DFT results

We ran r2SCAN meta-GGA on Ca3AlN3 (P21/c) and found that its electron Frohlich coupling is 1.29, its electron polaron binding is 78 meV, its electron polaron mass is 0.49 m_e and its mean longitudinal polar phonon is 59 meV.

We ran r2SCAN meta-GGA on Zn4B6O13 (I-43m) and found that its highest polar longitudinal frequency is 1180 cm-1.

When chalcopyrite ZnSnAs2 (300 K) is calculated with r2SCAN+rVV10, the lattice thermal conductivity (a) is 18 W/(m K), the lattice thermal conductivity (b) is 18 W/(m K) and the lattice thermal conductivity (c) is 18 W/(m K). In the lab, it shows a thermal conductivity of 15 W/(m K) (chalcopyrite, 300 K).

We ran r2SCAN meta-GGA on Rb3TeF7 (P4/mbm) and found that its electrons per atom (filled shells, Rb 4p) is 6.0, its band centre from the valence band top (filled shells, Rb 4p) is -8.89 eV, its electrons per atom (filled shells, Te 5s) is 1.8, its band centre from the valence band top (filled shells, Te 5s) is -8.01 eV, its electrons per atom (filled shells, Te 5p) is 1.4 and its band centre from the valence band top (filled shells, Te 5p) is -6.07 eV.

We ran r2SCAN+SOC on free holes in Ca(NH2)2 (P21/c) and found that its Seebeck coefficient at 600 K (doping 1e+18 per cm³) is 786 μV/K, its Seebeck coefficient at 600 K (doping 1e+19 per cm³) is 588 μV/K, its Seebeck coefficient at 600 K (doping 1e+20 per cm³) is 391 μV/K and its Seebeck coefficient at 600 K (doping 1e+21 per cm³) is 200 μV/K.

We ran r2SCAN meta-GGA on Sc3PtZn3Si2 (P-62m) and found that its plasma frequency is 2.90 eV, its rms Fermi velocity is 3.63 ×10⁵ m/s, its resistivity times mean free path is 23.8 ×10⁻¹⁶ Ω m², its lowest plasma frequency is 2.73 eV, its highest plasma frequency is 3.20 eV and its resistivity times mean free path along best axis is 19.4 ×10⁻¹⁶ Ω m².

When As2O3 (R3m) (-3% axial strain along [1-100] at fixed cross-section) is calculated with PET-OMat-S+D3(BJ) (machine-learned potential), the energy relative to the unstrained cell is 7.215 meV/atom and the uniaxial stress, positive in tension is -4.355 GPa.

We ran r2SCAN with HSE06 band edges on the Ta/CdTe (110) interface (remark: this method failed a lab check: a barrier's change between two contacts on one III–V crystal; this method failed a lab check: a barrier's change between two nitrides or other such compounds on Si or Ge) and found that its electron barrier is -0.16 eV and its hole barrier is 1.40 eV.

When the Sc2GeS (10-10) surface (R-3m) (slab thickness = 6.4 Å) is calculated with r2SCAN meta-GGA, the surface energy is 1.61 J/m².

We ran r2SCAN+rVV10 on ordered PtBr0.5Cl0.5 (R3m) and found that its quadrupole coupling size (Cl) is 6.72 MHz and its highest NQR line (Cl) is 3.36 MHz.

We ran r2SCAN shifted to the HSE06 gap on RbBi(SCN)4 (P21212) and found that its refractive index at long wavelengths is 2.08, its electronic permittivity is 4.33, its refractive index at 589 nm is 2.20, its birefringence at long wavelengths is 0.333, its birefringence at 589 nm is 0.407 and its Abbe number is 12.

We ran r2SCAN+rVV10 on a-Al20.8Si20.8O29.2N29.2 (remark: a learned potential made the glass) and found that its electronic dielectric constant is 3.38 and its static dielectric constant is 8.67.

When the Zr/InGaP2 (110) interface is calculated with r2SCAN meta-GGA, the interface energy is -2.04 J/m².

We ran PET-OMat-S (machine-learned potential) on SrCu4Sb2 (R-3m) and found that its formation energy is -0.25 eV per atom.

When CB electrons in Zn2HfO4 (C2/m) is calculated with HSE06+SOC, the highest power factor over relaxation time (300 K) is 2.5 ×10¹⁰ W/(m K² s), the highest power factor over relaxation time (600 K) is 7.0 ×10¹⁰ W/(m K² s) and the highest power factor over relaxation time (900 K) is 13 ×10¹⁰ W/(m K² s).

When a configurationally random alloy of Gd0.625Y0.375VO4 (I41/amd) is calculated with r2SCAN meta-GGA, the density is 5.02 g/cm³ and the volume above Vegard's law is 0.0 %.